Computed values

[DFT (r2SCAN)] Sc₂ZrAs₃ (I4/mmm): E_f = -1.52 eV atom⁻¹
[DFT (r2SCAN)] Lu₅Ge₃O (P6₃/mcm): E_f = -1.45 eV atom⁻¹
[TM] AuNi₂Zn (I4̄m2): E_f = -0.09 eV atom⁻¹
[DFT (r2SCAN)] MnTa₃V₈N₆ (Cm): E_f = -0.97 eV atom⁻¹
[DFT (r2SCAN)] Ni₈RhS₈ (Fm3̄m): E_f = -0.49 eV atom⁻¹
[r2SCAN+rVV10] C24H22N4O6 (P-1): E_f = -0.20 eV atom⁻¹
[DFT (r2SCAN)] Y6MgNi2 (Immm): E_f = -0.19 eV atom⁻¹
[DFT (PBEsol)] half-Heusler ZrRhSb: E_f = -1.03 eV atom⁻¹
[DFT (r2SCAN)] Na3MoO4Cl (P4/nmm): E_f = -2.21 eV atom⁻¹
[DFT (r2SCAN)] Ta₂WAu (Cmmm): E_f = -0.06 eV atom⁻¹
[DFT (r2SCAN)] Sc2SnS4 (Cmcm): E_f = -1.67 eV atom⁻¹
[DFT (r2SCAN)] NaPt₂Al₄ (P3̄m1): E_f = -0.79 eV atom⁻¹
[DFT (r2SCAN)] P₄SiSe₈ (F4̄3m): E_f = -0.02 eV atom⁻¹
[DFT (r2SCAN)] Ta4Cr3 (P6/mmm): E_f = 0.07 eV atom⁻¹
[r2SCAN+U] La₂MgCrO₆ (C2/m): E_f = -3.22 eV atom⁻¹
[DFT (r2SCAN)] VCo (Pm3̄m): E_f = -0.17 eV atom⁻¹
[DFT (r2SCAN)] Sr₃Rh₂Zn₂ (Pbcm): E_f = -0.36 eV atom⁻¹
[DFT (r2SCAN)] Ca₂AlGaN₂ (Ima2): E_f = -0.92 eV atom⁻¹
[MS-B86bl] MgZr₂ (R3̄m) (remark: doubtful: it includes the strain energy of another functional's geometry): E_f = 0.03 eV atom⁻¹
[DFT (r2SCAN)] Ta₆NbPd (Cmmm): E_f = -0.06 eV atom⁻¹
[LAK] K2Sn2S5 (C2/c): E_f = -0.90 eV atom⁻¹
[MS-PBEl] Sc₂MoSi₅ (I4mm) (remark: doubtful: it includes the strain energy of another functional's geometry): E_f = -0.15 eV atom⁻¹
[DFT (r2SCAN)] Cs₂LiIn₃F₁₂ (R3̄m): E_f = -2.92 eV atom⁻¹
[hybrid DFT (HSE06)] TaVC₂ (Pmmn) (remark: doubtful: it includes the strain energy of another functional's geometry): E_f = -0.61 eV atom⁻¹